Computed values

| compound | symmetry | case | expt. | theory | remark | result |
|---|---|---|---|---|---|---|
| hexagonal LaZn5(0001)/cubic InSb(111)A interface | - | - | - | r²SCAN+rVV10 | - | shortest interatomic distance across the interface 2.73 angstrom; potential step due to the interface dipole 0.193 eV |
| Sr2Co2CP2 | C2/m, no. 12 | - | - | r²SCAN | - | d ln μ/d ln V of the magnetic moment μ 3.25; bulk modulus 76.6 GPa |
| Nb2TaC2 | C2/c, no. 15 | - | - | PBEsol | - | average DOS within approximately ±0.2 eV of the Fermi level 0.377 states/eV per atom; polycrystalline shear modulus in the Voigt-Reuss-Hill approximation 147.8 GPa; polycrystalline Young's modulus (Hill) 370.5 GPa; ν (Hill average) 0.254; polycrystalline P-wave velocity 6.644 km/s; polycrystalline shear wave velocity 3.818 km/s |
| GaAs | - | - | band gap 1.43 eV (zincblende) | HSE06+D3 | - | calculated E_gap 1.61 eV |
| K2IrO4 | C2/m, no. 12 | - | - | r²SCAN | - | density-of-states mass of conduction electrons 6.5 m_e; effective density of states in the conduction band at 300 K 4.2e+20 cm⁻³; separation between the lowest conduction band and the next one of the same spin 0.24 eV; effective mass (holes) 9.9 m_e; hole DOS effective mass 8.5 m_e; N_v at 300 K 6.3e+20 cm⁻³ |
| Ba2AsSe3Br | Pnma, no. 62 | N(Se) center, site 8d at 0.21 0.0 0.42, in the growth that favours it most | - | r²SCAN+rVV10 with HSE06 band edges | - | formation energy with the Fermi level at midgap 3.08 eV |
| KCa4P2I3 | R-3m, no. 166 | - | - | r²SCAN | - | G 20 GPa; Young modulus 49 GPa |
| Mg2AuGaSe4 | I-42m, no. 121 | positive charge carriers (holes) | - | HSE06 with spin–orbit coupling | - | peak thermoelectric power factor per relaxation time at 300 K 23 ×10¹⁰ W/(m K² s); peak thermoelectric power factor per relaxation time at 600 K 36 ×10¹⁰ W/(m K² s); peak thermoelectric power factor per relaxation time at 900 K 44 ×10¹⁰ W/(m K² s) |
| YNb2B6 | P6/mmm | - | - | r²SCAN | - | ab-plane electron-phonon resistivity at 300 K 10.48 μΩ·cm; c-axis ρ_e-ph at 300 K 13.62 μΩ·cm; electron-phonon coupling strength λ 0.409; electronic mean free path ℓ at 300 K 10.66 nm |
| LiSrSb | Pnma, no. 62 | free carriers (electrons) | - | r²SCAN with spin–orbit coupling | The undoped crystal's own electrons and holes change the coefficient by 10 μV/K or more up to 10¹⁸ per cm³ at 900 K, and the second set's often at heavier doping and lower temperature too. Those values hang on the gap, and on giving electrons and holes the same relaxation time. r2SCAN usually makes a gap too narrow. HSE06 gives these bands a gap of 1.01 eV | thermopower at 900 K for a doping level of 1e+18 cm⁻³ -566 μV/K; thermopower at 900 K for a doping level of 1e+19 cm⁻³ -447 μV/K; thermopower at 900 K for a doping level of 1e+20 cm⁻³ -260 μV/K; thermopower at 900 K for a doping level of 1e+21 cm⁻³ -105 μV/K |
| C10H14CuIS2 | C2/m, no. 12 | free carriers (electrons) | - | r²SCAN with spin–orbit coupling | - | thermopower at 300 K for a doping level of 1e+18 cm⁻³ -658 μV/K; thermopower at 300 K for a doping level of 1e+19 cm⁻³ -460 μV/K; thermopower at 300 K for a doping level of 1e+20 cm⁻³ -264 μV/K; thermopower at 300 K for a doping level of 1e+21 cm⁻³ -81 μV/K |
| AgSbSe2 | C2/c, no. 15 | - | - | r²SCAN+rVV10 | - | stiffness coefficient c11 46.0 GPa; stiffness coefficient c12 17.1 GPa; stiffness coefficient c13 33.1 GPa; stiffness coefficient c22 23.8 GPa; stiffness coefficient c23 19.7 GPa; stiffness coefficient c33 64.6 GPa |
| Ba6AsS4 | Cmcm, no. 63 | - | - | r²SCAN+rVV10 | - | mean Ba Bader volume 30.5 Å³; mean As Bader volume 50.0 Å³; mean S Bader volume 37.0 Å³ |
| Mg4ZrN4 | P-1 | Mg on Zr's site, in the growth that favours it most | - | r²SCAN with HSE06 band edges | - | formation energy with the Fermi level at midgap 2.16 eV |
| Tl2NbO3F | I4mm | -1.5% uniaxial strain along [100], other dimensions held | - | r²SCAN | doubtful | minimum first-shell coordination distance d_min of Nb 1.822 angstrom |
| Ga5Al3Se7S | P3m1, no. 156 | at 1 GPa | - | DSH | - | calculated E_gap 1.95 eV |
| Pd2Pt4Cu | C2/m, no. 12 | - | - | r²SCAN | - | occupation n_4d per Pd atom 9.3; centre of gravity of the occupied Pd 4d states with respect to the Fermi energy -2.86 eV; occupation n_5d per Pt atom 9.0; centre of gravity of the occupied Pt 5d states with respect to the Fermi energy -3.24 eV; occupation n_3d per Cu atom 9.7; centre of gravity of the occupied Cu 3d states with respect to the Fermi energy -2.13 eV |
| Ga2O3 | C2/m | V migration by the interstitial mechanism, β-phase, charge +3, unpaired electrons: 2 | - | r²SCAN | In r2SCAN a form with the displaced host atom further from the guest, or the host further rearranged, lies up to 0.2 eV below the lowest compact form | migration barrier along [0 0 1] 0.72 eV; upper limit on E_mig for 3D diffusion 1.44 eV |
| Bi4MgO8 | P1, no. 1 | - | - | HSE06 | - | high-frequency dielectric constant ε_∞ 5.42; RI 2.33; birefringence Δn 0.210; sub-bandgap reflectance 0.159; electronic contribution to the polarizability 28.8 Å³ per formula unit |
| CsK2MnCl5 | I4/mcm, no. 140 | - | - | r²SCAN+U+rVV10 shifted to the HSE06 gap | - | refractive index extrapolated to infinite wavelength 1.64; high-frequency dielectric constant ε_∞ 2.70; n at 589 nm 1.66; double refraction at long wavelengths 0.016; birefringence at a wavelength of 589 nm 0.018; Abbe's number 47 |
| Sn4Ge4SeSTe6 | Pm, no. 6 | -1% biaxial strain in the (001) plane | - | PET-OMAD-S (machine-learned potential) | - | strain energy 0.913 meV atom⁻¹; mean in-plane stress σ_∥ (positive = tensile) -0.556 GPa |
| (0 6 1) Cr2SiB2 surface | Cmmm, no. 65 | no spin | - | r²SCAN | - | specific surface energy 2.43 J/m^2 |
| Ga4Al2AsSb5 | C2, no. 5 | - | - | HSE06 | - | shortest interatomic distance d_min 2.489 angstrom |
| BeAlSiO4(OH) | P21/c, no. 14 | - | - | revPBE | - | polycrystalline shear modulus G 88.0 GPa; polycrystalline elastic modulus E 218 GPa; orientation-averaged Poisson's ratio 0.236; C11 253 GPa; C12 73.4 GPa; C13 90.3 GPa |
| CH3Cl | Cmc21, no. 36 | - | - | r²SCAN+rVV10 | - | energy separation ΔE to the next valence band 0.00 eV |
| Y2Mo3O12 | Pba2, no. 32 | - | - | r²SCAN+U | - | E_f -2.62 eV atom⁻¹ |
| Ti4CuAl | P4/mmm, no. 123 | +1.5% biaxial strain in the (110) plane | - | EAM (force field) | - | strain energy 2.492 meV atom⁻¹; mean in-plane stress σ_∥ (positive = tensile) 1.554 GPa |
| Mn2PtAu6 | C2/m, no. 12 | - | - | r²SCAN | - | occupation n_3d per Mn atom 5.5; centre of gravity of the occupied Mn 3d states with respect to the Fermi energy -3.45 eV; occupation n_5d per Pt atom 9.2; centre of gravity of the occupied Pt 5d states with respect to the Fermi energy -3.06 eV; occupation n_5d per Au atom 9.7; centre of gravity of the occupied Au 5d states with respect to the Fermi energy -4.67 eV |
| TaVMo2 | P4/mmm | - | - | r²SCAN | - | DOS at the Fermi level 0.62 per eV per atom |
| cubic HfV2O7 | Pa-3, no. 205 | F(O) center, site 24d at 0.06 0.7 0.41 | - | r²SCAN with HSE06 band edges | further charges may be stable | ZPL position for hole capture by a center of charge 0 3.17 eV; mean energy of the phonons coupled to hole capture by a centre of charge 0 97 meV; luminescence band maximum for radiative capture of a hole by the defect with charge 0 2.22 eV |
| VRe | Imma | - | - | r²SCAN | - | average DOS within approximately ±0.2 eV of the Fermi level 0.490 states/eV per atom; avg. Fermi velocity v_F 5.891 10⁵ m/s |
| Ag2MgGeS4 | I-4 | Ge on Mg's site | - | HSE06 | further charges may be stable | (2+/0) charge transition level above the VBM 1.12 eV; (2+/0) charge transition level below the CBM 1.30 eV |